Calculated properties

Formula & Space group & Case & Functional & Remark & Result \\
\hline
NaC₂Se₂ & C2/m, monoclinic & - & GGA-PBEsol & - & lowest zone-center optical phonon frequency (negative if imaginary) 45.28 cm⁻¹ \\
NiMnCoFe₃ & P4mm, tetragonal & +1.6% biaxial strain parallel to (001) & GGA-PBEsol & - & mean density of states in a window of roughly ±0.2 eV centred on EF 1.325 states/eV per atom; near-EF spin polarization -22.43 %; maximum site-projected spin moment 2.720 μB; E(ε) − E(0) 2.005 meV/atom; mean in-plane stress σ∥ (positive = tensile) 2.099 GPa \\
Te (101̄0) (P3₁21) covered by Ta₄AlC₃ (0001) (P6₃/mmc) & - & - & r²SCAN+rVV10 with HSE06 band edges & this method failed a lab check: a barrier's change between two metals on one substrate & Ec − EF at the interface 0.218 eV; EF − Ev at the interface 0.194 eV \\
Mn₃AgI₈ & C2/m, monoclinic & - & r²SCAN+U+rVV10 & - & theoretical E_gap with SO coupling 0.00 eV \\
ScAuSrSe₃ & Pnma, orthorhombic & - & r²SCAN & - & n(Au 5d) per atom summed over filled states 9.7; occupied Au 5d band center relative to the valence band maximum -4.20 eV; n(Sc 3d) per atom summed over filled states 1.6; n(Se 4p) per atom summed over filled states 4.9; occupied Se 4p band center relative to the valence band maximum -2.93 eV \\
CuMgSe₂O₆ & C2/m, monoclinic & T/K = 300 & r²SCAN & - & median phonon MFP for thermal transport 38 nm; median velocity of the phonons responsible for heat conduction 2.6 km/s; median τph (heat carriers) 13 ps \\
rutile TiO2 & P42/mnm & vacancy of O next to a vacancy of Ti & HSE & sensitive to the host's soft mode; the host may rearrange around v_O–v_Ti(+1) & transition level ε(2-/+) measured from the VBM 1.10 eV; transition level ε(2-/+) measured down from the CBM 2.28 eV \\
CuCeGe & P6₃/mmc, hexagonal & +1.6% biaxial strain parallel to (0001) & AM05+SOC & - & theoretical band gap 0.00 eV \\
Sc₂SeS₂ & Immm, orthorhombic & magnesium substituting for scandium (MgSc) & HSE & further charges may be stable & transition level ε(-/+) measured from the VBM 0.14 eV; transition level ε(-/+) measured down from the CBM 1.99 eV \\
Mg2VO3 & P-3m1 & - & PBEsol+U & - & frequency ω of the strongest infrared-active mode 436 cm⁻¹; integrated molar absorption coefficient of the strongest IR band 1582 km/mol; total infrared absorption intensity 3432 km/mol; highest infrared-active longitudinal optical mode frequency 678 cm⁻¹ \\
Hf2ZrCo9 & R-3m & - & r²SCAN & - & ΔEf -0.19 eV atom⁻¹ \\
Re₂PrSi₂ & Imma, orthorhombic & - & r²SCAN & - & ω_log (r2SCAN) 18.4 meV; electron–phonon coupling constant times mean square phonon energy in r2SCAN 156 meV² \\